DFT results

HSE gives WNbV2C3 (#8) a cell volume of 147.8 Å³ and a number of atoms in the cell of 14.
r²SCAN+rVV10 predicts that LiYTe2 (I41/amd) has a cell volume of 459.8 Å³, a number of atoms in the cell of 16 and a volume per atom of 28.74 Å³.
GGA-PBEsol gives LiCd2InSe2S2 (Fmm2) a cell volume of 805.4 Å³ and a number of atoms in the cell of 32.
r²SCAN+rVV10 predicts that Ce2CoCuGe4 (#38) has a cell volume (16 atoms) of 298.9 Å³.
rVV10 gives TiV2SnS8 (#10) a cell volume of 238.6 Å³ and a number of atoms in the cell of 12.
r²SCAN predicts that Fe4Ir3Al (#11) has a cell volume (16 atoms) of 210.4 Å³ and a volume per atom of 13.15 Å³.
r²SCAN+rVV10 predicts that Na3SnS3 (C2/m) has a cell volume (28 atoms) of 714.6 Å³.
r²SCAN+SOC gives ReRh2 (#71) a cell volume of 83.60 Å³ and a number of formula units Z of 2.
r²SCAN predicts that NbCoPd (#44) has a cell volume (6 atoms) of 86.36 Å³ and a volume per atom of 14.39 Å³.
r²SCAN predicts that CoRu3Ni3 (#44) has a cell volume of 168.4 Å³ and a number of atoms in the cell of 14.
r²SCAN+rVV10 gives In2SnBi (#59) a cell volume of 223.1 Å³, a number of formula units Z of 2 and a volume per atom of 27.89 Å³.
PET-MAD-S 1.6 (machine-learned potential) predicts that Ba3Zr2Te7 (#139) has a cell volume (24 atoms) of 905.8 Å³.
r²SCAN gives Ti2Si3C5 (#160) a cell volume (hexagonal axes) of 342.8 Å³ and a number of atoms in the cell of 30.
HSEsol gives RbGe2SiP3 (Pmc21) a cell volume of 357.0 Å³ and a number of formula units Z of 2.
r²SCAN gives silver indium diphosphate (#14) a cell volume of 569.8 Å³, a number of atoms in the cell of 44 and a volume per atom of 12.95 Å³.
HSEsol predicts that ZrRh5 (P2/m) has a cell volume of 85.22 Å³ and a number of formula units Z of 1.
r²SCAN predicts that CaAs (P-62m) has a cell volume (12 atoms) of 316.4 Å³ and a volume per atom of 26.37 Å³.
GGA-PBEsol gives roquesite (copper indium sulfide) a cell volume of 333.0 Å³ and a number of formula units Z of 4.
GGA-PBE gives Y5Pd2Bi (#140) a cell volume (Z = 4) of 847.0 Å³ and a volume per atom of 26.47 Å³.
r²SCAN+rVV10 gives TlGa2F9 (#150) a cell volume of 146.8 Å³ and a number of formula units Z of 1.
rVV10 predicts that RbBiGeS4 (P21/c) has a cell volume of 773.9 Å³, a number of atoms in the cell of 28 and a volume per atom of 27.64 Å³.
GGA-PBEsol gives ScN (P-6m2) a cell volume (2 atoms) of 22.98 Å³.
r²SCAN predicts that MoFeNi6 (P4/mmm) has a cell volume (8 atoms) of 90.00 Å³.
r²SCAN+rVV10 gives Ag5AsSe4 (P1) a cell volume (Z = 1) of 222.3 Å³ and a volume per atom of 22.23 Å³.
r²SCAN predicts that dicobalt boride (#194) has a cell volume of 54.29 Å³ and a number of formula units Z of 2.
HSE gives Li3AgTa2Nb2O12 (#201) a cell volume of 433.6 Å³ and a number of formula units Z of 2.
r²SCAN+D3(BJ) gives Ta3ReS8 (#187) a cell volume of 229.1 Å³ and a number of atoms in the cell of 12.
SevenNet-l3i5 (machine-learned potential) gives Cu2HfS3 (P21/m) a cell volume (12 atoms) of 228.5 Å³.
r²SCAN predicts that Sc5Pd2 (#66) has a cell volume (Z = 4) of 582.7 Å³.
r²SCAN predicts that Hf3TiN2 (#38) has a cell volume (12 atoms) of 175.2 Å³ and a volume per atom of 14.60 Å³.
GGA-PBEsol gives KSr2Ni5Ge5 (#129) a cell volume of 513.0 Å³, a number of formula units Z of 2 and a volume per atom of 19.73 Å³.
PBE+D3(BJ) predicts that WPBr (P-6m2) has a cell volume of 106.5 Å³ and a number of formula units Z of 2.